SrNiCu2Ga4 (R-3m) by r2SCAN => ω_p 5.38 eV, √⟨v_F²⟩ 7.49 ×10⁵ m/s, bulk resistivity × electron mean free path 13.3 ×10⁻¹⁶ Ω m², minimum plasma frequency 1.77 eV, max. plasma freq. 6.47 eV, ρ × λ (best axis) 9.39 ×10⁻¹⁶ Ω m²
amorphous Ge35Te35Se30 by r2SCAN+rVV10 (remark: a learned potential made the glass; its conductivities tend to be high) => minimum thermal conductivity κ_min at 300 K from the Cahill model 0.27 W/m·K, high-temperature k_min from the Cahill model 0.28 W/m·K, P-wave velocity V_P 2.36 km s⁻¹, transverse sound velocity 1.30 km s⁻¹
zirconium silver oxide (Zr₃AgO) (Pm3̄m) by r2SCAN => Zr–O nearest-neighbor distance 2.22 Å, Zr–Ag nearest-neighbor distance 3.15 Å
KNaTeCl₆ (P312) by HSE06 => calculated direct band gap 3.87 eV, calculated E_g (with SOC) 3.43 eV, calculated lowest direct energy gap with spin–orbit effects 3.48 eV
NbPt₃Zn₂ intermetallic (P4/mmm) by r2SCAN => stiffness matrix element C11 359 GPa, stiffness matrix element C12 107 GPa, stiffness matrix element C13 174 GPa, stiffness matrix element C33 262 GPa, stiffness matrix element C44 106 GPa, stiffness matrix element C66 66.7 GPa
yttrium copper manganese oxide (Y₂CuMnO₅) (Pmn2₁) by r2SCAN+U => magnetic moment 0.00 μB/atom
Ag₇Se₃F (Cm) by r2SCAN => D(E_F) 0.14 per eV per atom
face-centered cubic Pt(110)/orthorhombic perovskite YScO₃(100) by r2SCAN+rVV10 (remark: this method failed a lab check: work of separation) => separation work 1.94 J/m^2